DFT results

With PBEsol, we obtain for Ta2Ru3Pd3 (space group Pmmm) a logarithmic average phonon frequency ω_log with spin-orbit coupling of 18.8 meV and a λ⟨ω²⟩ with SOC of 125 meV².